CoGa2TiO6 (space group Pnnm); r2SCAN+U; total spin moment 0.00 μB per formula unit
NiAl2Cl8 (nickel tetrachloroaluminate) (space group C2/m); r2SCAN+rVV10 (remark: the magnetic order is undecided); net magnetisation per formula unit 0.00 μ_B
Rh4Pt8In (space group C2/m); r2SCAN meta-GGA; magnetic moment per formula unit 6.09 μB
SnVAsO6 (space group P312); r2SCAN meta-GGA (remark: not the ground state); total magnetic moment 1.98 μB per formula unit
RbBiO2 (space group C2/c); r2SCAN meta-GGA; magnetic moment 0.00 μB per formula unit
Zn2GaGeSiAs5 (space group C2221); r2SCAN+rVV10; total spin moment 0.00 μB/formula unit
Ca4Mn3PtO12 (space group P21/c); r2SCAN+U; total magnetization 2.92 μB per formula unit
Ni4RhPt5 (space group P4/mmm); r2SCAN meta-GGA; magnetic moment per formula unit 6.65 μB
Sr2RhRuO6 (space group R-3); r2SCAN meta-GGA; total magnetic moment 3.0 μB per formula unit
LiLa8Hf15Ir16 (space group P-4m2); GGA-PBEsol; magnetic moment 0.00 μB per formula unit
Co2NiAg (space group R3m); GGA-PBEsol (remark: another spin order may be lower); total magnetic moment 3.86 μB per formula unit
Li4Ni5Co3O16 (space group Cm); r2SCAN+U (remark: the magnetic order is undecided); magnetic moment per formula unit 1.00 μB
CsCuTeS7 (space group P21); r2SCAN+rVV10; magnetic moment per formula unit 0.00 μB
TmFeRh2 (space group Fm-3m); r2SCAN meta-GGA (remark: 4f moments left out); net moment per formula unit 4.4 μB
VCu2Bi (space group P21/c); r2SCAN+rVV10; magnetic moment 0.00 μB per formula unit
ZnNi9O10 (space group P-1); r2SCAN+U; total spin moment 2.0 μB/formula unit
CrP2Se6 (space group R3); DFT-LDA; magnetic moment 2.00 μB/formula unit
Mn3AgN (space group P-4m2); HSE06 hybrid DFT; total magnetic moment 0.00 μB per formula unit
MnSe (manganese selenide) (space group R-3m); DFT-LDA; magnetic moment per formula unit 0.00 μB
cementite (iron carbide) (space group Pnma); rev-vdW-DF2; total magnetization 5.3 μB per formula unit
spinel CoCr2O4 (space group Fd-3m); BEEF-vdW; net magnetic moment 3.00 μB per formula unit
K3Fe2Se4 (space group Pnma); r2SCAN+rVV10; total magnetic moment 0.00 μB/formula unit
SrPS3 (space group P21/c); r2SCAN meta-GGA; net magnetic moment 0.00 μB/formula unit
BaLa3Ru7IrB8 (space group P-1); r2SCAN meta-GGA; net moment 0.00 μB/formula unit
Ca3Cu3(AsO4)4 (space group P21/c); r2SCAN meta-GGA; net magnetic moment 1.00 μB per formula unit
Hf3VRu2 (space group P4/mmm); r2SCAN meta-GGA; total magnetic moment per formula unit 0.00 μB
CuGa3As2Te2 (space group C2); r2SCAN+rVV10; magnetic moment 0.00 μB per formula unit
TaTi4CN4 (space group P3m1); AM05 (remark: doubtful: the run may have ended in a false, metastable or unconverged electronic or spin state); net magnetisation per formula unit 0.38 μ_B
CoSnF4 (space group P21); r2SCAN+U+rVV10; total spin moment 0.00 μB/formula unit
BaSrIrTaO6 (space group F-43m); r2SCAN meta-GGA; net magnetisation per formula unit 0.00 μ_B
Zn4Se3S (space group R3m); r2SCAN meta-GGA; total spin moment 0.00 μB per formula unit
Na2SnO2 (space group P-1); r2SCAN+rVV10; total spin moment 0.00 μB/formula unit